According to r2SCAN+rVV10, rhombohedral Sn₃Te₄ (R-3m, #166) has a crystal density of 6.44 g/cm3, an energy relative to competing phases of -1 meV/atom, a cohesive energy E_c of 3.17 eV/atom and a total density of states (TDOS) at E_F of 0.56 per eV per atom.

According to r2SCAN+SOC, a substitutional hafnium impurity at the zirconium site (Hf_Zr) in orthorhombic ZrTa₃C₄ (Pmmm, #47) (1 in 4) has a N(E) within ~0.4 eV of E_F of 0.305 states/eV per atom.

At the r2SCAN+rVV10 level, orthorhombic SrYAgTe₂Se (Cmcm, #63) shows a r.m.s. amplitude of vibration of yttrium parallel to the a axis at 298 K of 0.090 Å, an rms displacement of Y along the b axis at 298 K of 0.101 Å, an rms displacement of Y along c at 298 K of 0.098 Å, a r.m.s. amplitude of vibration of tellurium parallel to the a axis at 298 K of 0.099 Å, an rms displacement of Te along the b axis at 298 K of 0.096 Å and an rms displacement of Te along c at 298 K of 0.102 Å.

According to PBEsol, half-Heusler TiPtGe (F-43m, #216) (at 15 GPa) has a calculated minimum vertical band gap of 1.936 eV.

According to r2SCAN, hexagonal niobium monoselenide (P-6m2, #187) has a formation energy from the elements of -0.7 eV/atom.

At the r2SCAN+rVV10 level, cubic CsSnCl3 (Pm-3m) shows a NN Sn–Cl separation of 2.76 Å and a NN Cs–Cl separation of 3.90 Å.

At the r2SCAN level, monoclinic Cs₄ThMo₄O₁₆ (P2/c, #13) shows a formation energy from the elements of -2.5 eV/atom.

At the HSE06 level, monoclinic K₂PdF₈ (C2/m, #12) shows a calculated direct gap E_g^dir of 0.21 eV.

According to r2SCAN, BeSe (P42/mnm) (at 600 K) has a frequency ω at which the normalized cumulative κ_L reaches 50% of 91 cm-1 and a frequency ω at which the normalized cumulative κ_L reaches 90% of 162 cm-1.

According to HSE06, Ba2LaTaO6 (R-3) (+1.5% uniaxial strain along [1-100]) has a calculated minimum vertical band gap of 5.197 eV, an energy relative to the unstrained structure of 0.344 meV/atom and a uniaxial stress (tension positive) of 1.707 GPa.

At the r2SCAN level, tetragonal ZrInGa₂ (P4/mmm, #123) shows an optical absorption per unit volume of a small spherical particle in water between 400 and 700 nm of 14 μm²/μm³ and an optical absorption per unit volume of a small spherical particle in water between 700 and 1350 nm of 4.2 μm²/μm³.

At the r2SCAN level, orthorhombic RhGaAl₂ (Cmcm, #63) shows a PDOS(E_F) of rhodium 4d orbitals per eV per atom of Rh of 0.33, a PDOS(E_F) of gallium 4s orbitals per eV per atom of Ga of 0.10, a PDOS(E_F) of gallium 4p orbitals per eV per atom of Ga of 0.15 and a PDOS(E_F) of aluminum 3p orbitals per eV per atom of Al of 0.20.

At the SevenNet-0 (machine-learned potential) level, tetragonal SrGa₂B₂N (I4/mmm, #139) shows a G_VRH of 12.76 GPa, a Hill Young's modulus E_H of 36.53 GPa, an elastic stiffness coefficient c11 of 103.2 GPa, an elastic stiffness coefficient c12 of 90.43 GPa, an elastic stiffness coefficient c13 of 67.58 GPa and an elastic stiffness coefficient c33 of 146.8 GPa.

At the r2SCAN+U level, rhombohedral Cu₂Ti₃Nb(PO₄)₆ (R3, #146) shows an effective mass of electrons of 27.00 m_e.

According to EAM (force field), tetragonal Ni₄Ag₅Cu (P4/mmm, #123) (remark: without LO-TO splitting) has an ω_max(Γ) of 221 cm-1.

According to r2SCAN+rVV10 with HSE06 band edges, a substitutional lithium impurity at the strontium site (Li_Sr) in monoclinic Sr₆SeS₅ (C2/m, #12) (site 8j at 0.25 0.33 0.75) has a N_unpaired (q = +3) of 0.00, a N_unpaired (q = 0) of 1 and a N_unpaired (q = -1) of 0.00.

At the r2SCAN level, La2Pd4AlSn (P-3m1) shows a PDOS(E_F) of lanthanum 5d orbitals per eV per atom of La of 0.69, a PDOS(E_F) of lanthanum 4f orbitals per eV per atom of La of 0.083, a PDOS(E_F) of palladium 4d orbitals per eV per atom of Pd of 0.23, a PDOS(E_F) of aluminum 3p orbitals per eV per atom of Al of 0.73, a PDOS(E_F) of tin 5s orbitals per eV per atom of Sn of 0.030 and a PDOS(E_F) of tin 5p orbitals per eV per atom of Sn of 0.85.

According to a fit to the RPA's screening (on r2SCAN's bands), monoclinic Li₅TaO₅ (C2/m, #12) has a screening parameter μ of 1.34 Å⁻¹.

According to PBEsol, orthorhombic W₄MoC₅ (Amm2, #38) has a formation energy from the elements of -0.2 eV/atom.

At the r2SCAN+rVV10 level, triclinic C₁₂H₃₀Cl₂N₂NiO₆ (P-1, #2) shows a μ_N of 0.05 μB and a μ_Ni of 1.64 μB.

According to PET-OMat-S (machine-learned potential), Li2GeN2 (I4/mmm) has a lowest ω_opt(Γ) (< 0 if imaginary) of 185.7 cm-1.

According to r2SCAN, Au7Zn2Ga (C2/c) has a crystal density of 15.7 g/cm3.

According to HSE06, V2AlC (R-3m) (remark: doubtful: it includes the strain energy of another functional's geometry) has a ΔE (vs. P63/mmc phase) of 106.9 meV/atom.

At the r2SCAN level, monoclinic BaBiO(BO₃) (C2/m, #12) (at 300 K) shows a frequency at which the normalised accumulated lattice thermal conductivity for 100 nm crystallites reaches 50% of 49 cm-1 and a frequency at which the normalised accumulated lattice thermal conductivity for 100 nm crystallites reaches 90% of 234 cm-1.

According to HSE06, cubic Mg₆CoO₈ (Fm-3m, #225) has a max abs(m) in Co atomic spheres of 1.06 μB.

According to r2SCAN shifted to the HSE06 gap, Rb2NaZn2F7 (I4/mmm) has a direct absorption onset at α = 1 μm⁻¹ of 8.12 eV, a calculated offset of the absorption onset above the band gap of 1.76 eV, a direct absorption onset at α = 10 μm⁻¹ of 8.45 eV, a 589 nm absorption coefficient due to k-conserving transitions of 0.00 per μm and a limiting efficiency of a 0.5-micrometre-thick solar cell based on the direct absorption spectrum of 0.0 %.

At the r2SCAN+D3(BJ) level, monoclinic WMoSSe₃ (C2/m, #12) shows a formation energy from the elements of -0.8 eV/atom.

According to DD-r2SCANH with spin-orbit coupling, triclinic yttrium zirconate (P-1, #2) has a calculated band gap E_g of 6.8 eV.

At the r2SCAN with HSE06 band edges level, S on O's site in B-Ta2O5 (C2/c) (site 8f at 0.11 0.45 0.97) (remark: further charges may be stable) shows a luminescence band width at room temperature for capture of an electron by the defect with charge +1 of 0.62 eV.

According to r2SCAN+U, cubic Ca₃Mo₂Si₃O₁₂ (Ia-3d, #230) has a phonon cut-off frequency ν_max of 1000 cm-1, an arithmetic mean of the phonon frequencies of 438 cm-1, a Debye temperature from the mean phonon frequency of 840 K, a widest gap in the phonon density of states of 198 cm-1, an energy of zero-point lattice vibrations of 81.4 meV/atom and a heat capacity per unit mass at constant volume and 298 K of 0.589 kJ/(kg K).

At the HSE06 level, rhombohedral Te₄O₉ (R-3, #148) shows an ε_∞ of 4.39, a refractive index (RI) of 2.10, a birefringence Δn of 0.321, a sub-bandgap reflectance of 0.125 and an α_el of 23.0 Å³ per formula unit.

At the AM05 level, a neutral aluminum antisite on the silicon site (Al_Si) in cubic RuRhAlSi (F-43m, #216) (32-atom cell, from the pure elements) (remark: doubtful: it includes the strain energy of another functional's geometry) shows an E_f of -0.7 eV.